Computed values

According to r2SCAN+D4, Ag2PSe3 (space group #2) has a cell volume V (Z = 2) of 279.5 Å³. At the DFT-PBE level, RbLaSn2O6 (space group P4/mmm) shows a unit-cell volume (Z = 1) of 140.7 Å³ and a volume per atom of 14.07 Å³. At the DFT (r2SCAN) level, Pb2Ni2O7 (space group #227) shows a unit cell volume of 964.5 Å³, a number of formula units Z of 8 and a volume per atom of 10.96 Å³. At the DFT-PBE level, rock-salt TaC shows a conventional cell volume (8 atoms) of 89.60 Å³. At the DFT-PBEsol level, GdPdSn (space group #189) shows a cell volume (9 atoms) of 193.1 Å³. At the r2SCAN+rVV10 level, RbAuC4 (space group Pmma) shows a volume of the conventional unit cell (Z = 2) of 212.0 Å³. According to r2SCAN+rVV10, CsHfZrTi4GaSi9Te2 (space group #47) has a conventional cell volume (38 atoms) of 682.1 Å³ and a volume per atom of 17.95 Å³. According to WC, ReSTe (space group F-43m) has a unit cell volume (48 atoms) of 1018 Å³. According to DFT (r2SCAN), LaZn3As3 (space group #62) has a unit cell volume (Z = 4) of 596.4 Å³ and a volume per atom of 21.30 Å³. According to r2SCAN+rVV10, TiV2O7 (space group #11) has a unit cell volume of 220.4 Å³ and a number of formula units Z of 2. At the DFT (r2SCAN) level, Zr19C16As4 (space group #166) shows a volume of the unit cell (hexagonal axes, 117 atoms) of 1666 Å³ and a volume per atom of 14.24 Å³. At the PET-MAD (a learned potential that was trained on r2SCAN), at its own relaxed structure and not DFT's level, TeCl4 (space group C2/c) shows a unit cell volume of 2522 Å³, a number of formula units Z of 16 and a volume per atom of 31.53 Å³. At the DFT (r2SCAN) level, CsSbCl6 (space group #166) shows a conventional cell volume (hexagonal axes) of 795.9 Å³ and a number of formula units Z of 3. At the DFT (LDA) level, MgZnSSe (space group #156) shows a volume of the unit cell of 88.98 Å³ and a number of atoms in the cell of 4. At the DFT (r2SCAN) level, La2NiAu3Ga4 (space group P-4m2) shows a volume of the conventional unit cell (10 atoms) of 200.7 Å³. According to vdW-DF-cx, MnZnO2 (space group #187) (remark: not the ground state) has a cell volume of 47.89 Å³ and a number of formula units Z of 1. At the DFT (r2SCAN) level, SnO2 (space group #87) shows a unit cell volume (Z = 8) of 363.9 Å³. According to DFT (r2SCAN), Hf2PbSiO8 (space group #35) has a unit-cell volume (24 atoms) of 276.6 Å³. At the DFT (r2SCAN) level, ε-FeSi (space group #198) shows a unit cell volume of 85.45 Å³ and a number of formula units Z of 4. According to DFT (r2SCAN), Au6ZnIn (space group #69) has a unit cell volume of 570.9 Å³, a number of formula units Z of 4 and a volume per atom of 17.84 Å³. According to DFT-PBEsol, L12 Pd3Cu has a unit cell volume of 55.23 Å³ and a number of formula units Z of 1. At the GFN1-xTB (tight binding) level, C7Sn (space group #8) (remark: doubtful: it relaxed to a cell whose proportions differ from the given one's by over 8%) shows a unit cell volume of 145.1 Å³, a number of atoms in the cell of 16 and a volume per atom of 9.071 Å³. According to r2SCAN+rVV10, Cs2HfTe3 (space group #12) has a unit cell volume of 1141 Å³ and a number of atoms in the cell of 24. According to r2SCAN+D3(BJ), NbWMo2S8 (space group #25) has a unit cell volume (Z = 1) of 217.9 Å³ and a volume per atom of 18.16 Å³.